At the r²SCAN+U level, MgCrF4 in C2/c shows a modulus of the chromium nuclear quadrupole coupling e²Qq/h of 6.97 MHz and a frequency of the uppermost Cr NQR line of 3.86 MHz.
At the r²SCAN+rVV10 level, La3AsS2 in Immm shows a modulus of the sulfur nuclear quadrupole coupling e²Qq/h of 0.416 MHz and a frequency of the uppermost S NQR line of 0.209 MHz.
According to r2SCAN, LaAsS in Pnma has a modulus of the arsenic nuclear quadrupole coupling e²Qq/h of 242 MHz, a frequency of the uppermost As NQR line of 123 MHz, an electric field gradient Vzz at S of -1.74 ×10²¹ V/m², a sulfur electric field gradient (EFG) asymmetry parameter of 0.41, a modulus of the sulfur nuclear quadrupole coupling e²Qq/h of 2.91 MHz and a frequency of the uppermost S NQR line of 1.50 MHz.
At the r2SCAN level, SrPdPtSn2 in P4/nmm shows a modulus of the palladium nuclear quadrupole coupling e²Qq/h of 33.1 MHz and a frequency of the uppermost Pd NQR line of 9.94 MHz.
At the r²SCAN+rVV10 level, C10H10FNO3S in P-1 shows a modulus of the sulfur nuclear quadrupole coupling e²Qq/h of 33.5 MHz, a frequency of the uppermost S NQR line of 17.2 MHz, an electric field gradient Vzz at F of 27.7 ×10²¹ V/m² and a fluorine electric field gradient (EFG) asymmetry parameter of 0.15.
At the r2SCAN level, Sc4PbC2Bi in P-6m2 shows a modulus of the bismuth nuclear quadrupole coupling e²Qq/h of 813 MHz and a frequency of the uppermost Bi NQR line of 135 MHz.
At the r²SCAN+rVV10 level, ThPo2Cl2 in C2/m shows a modulus of the chlorine nuclear quadrupole coupling e²Qq/h of 9.19 MHz and a frequency of the uppermost Cl NQR line of 4.96 MHz.
According to r²SCAN+rVV10, Ca3La3YS8 in R-3m has a modulus of the lanthanum nuclear quadrupole coupling e²Qq/h of 15.5 MHz, a frequency of the uppermost La NQR line of 3.29 MHz, an electric field gradient Vzz at Y of -0.59 ×10²¹ V/m² and an yttrium electric field gradient (EFG) asymmetry parameter of 0.00.
At the r²SCAN+rVV10 level, KCaHoBr6 in P-31c shows a modulus of the calcium nuclear quadrupole coupling e²Qq/h of 0.224 MHz, a frequency of the uppermost Ca NQR line of 0.048 MHz, an electric field gradient Vzz at Br of -7.96 ×10²¹ V/m², a bromine electric field gradient (EFG) asymmetry parameter of 0.73, a modulus of the bromine nuclear quadrupole coupling e²Qq/h of 59.4 MHz and a frequency of the uppermost Br NQR line of 32.2 MHz.
At the r2SCAN level, InOF in Pbcm shows a modulus of the oxygen nuclear quadrupole coupling e²Qq/h of 0.953 MHz, a frequency of the uppermost O NQR line of 0.256 MHz, an electric field gradient Vzz at F of 10.1 ×10²¹ V/m² and a fluorine electric field gradient (EFG) asymmetry parameter of 0.02.
According to r²SCAN+U, Rb2PuBr2Cl4 in C2/m has a modulus of the bromine nuclear quadrupole coupling e²Qq/h of 73.5 MHz, a frequency of the uppermost Br NQR line of 36.7 MHz, an electric field gradient Vzz at Cl of 4.02 ×10²¹ V/m², a chlorine electric field gradient (EFG) asymmetry parameter of 0.07, a modulus of the chlorine nuclear quadrupole coupling e²Qq/h of 7.94 MHz and a frequency of the uppermost Cl NQR line of 3.97 MHz.
At the r2SCAN level, BaCa2MoN4 in Pmn21 shows a modulus of the calcium nuclear quadrupole coupling e²Qq/h of 1.87 MHz, a frequency of the uppermost Ca NQR line of 0.386 MHz, an electric field gradient Vzz at Mo of 4.92 ×10²¹ V/m², a molybdenum electric field gradient (EFG) asymmetry parameter of 0.16, a modulus of the molybdenum nuclear quadrupole coupling e²Qq/h of 2.62 MHz and a frequency of the uppermost Mo NQR line of 0.781 MHz.
According to r2SCAN, ZrVRu in Imma has a modulus of the vanadium nuclear quadrupole coupling e²Qq/h of 2.13 MHz, a frequency of the uppermost V NQR line of 0.448 MHz, an electric field gradient Vzz at Ru of -9.14 ×10²¹ V/m², a ruthenium electric field gradient (EFG) asymmetry parameter of 0.02, a modulus of the ruthenium nuclear quadrupole coupling e²Qq/h of 102 MHz and a frequency of the uppermost Ru NQR line of 30.5 MHz.
At the r2SCAN level, Sc2MnCo5B2 in P4/mbm shows a modulus of the manganese nuclear quadrupole coupling e²Qq/h of 5.55 MHz, a frequency of the uppermost Mn NQR line of 1.57 MHz, an electric field gradient Vzz at B of 0.15 ×10²¹ V/m², a boron electric field gradient (EFG) asymmetry parameter of 0.60, a modulus of the boron nuclear quadrupole coupling e²Qq/h of 0.143 MHz and a frequency of the uppermost B NQR line of 0.076 MHz.
According to r2SCAN, Mg2CoIrAs2 in Ibam has a modulus of the cobalt nuclear quadrupole coupling e²Qq/h of 15.0 MHz, a frequency of the uppermost Co NQR line of 2.93 MHz, an electric field gradient Vzz at As of -11.7 ×10²¹ V/m², an arsenic electric field gradient (EFG) asymmetry parameter of 0.01, a modulus of the arsenic nuclear quadrupole coupling e²Qq/h of 88.1 MHz and a frequency of the uppermost As NQR line of 44.0 MHz.
According to r2SCAN, LaHfN2 in R-3m has a modulus of the hafnium nuclear quadrupole coupling e²Qq/h of 650 MHz, a frequency of the uppermost Hf NQR line of 139 MHz, an electric field gradient Vzz at N of -0.24 ×10²¹ V/m², a nitrogen electric field gradient (EFG) asymmetry parameter of 0.00, a modulus of the nitrogen nuclear quadrupole coupling e²Qq/h of 0.119 MHz and a frequency of the uppermost N NQR line of 0.089 MHz.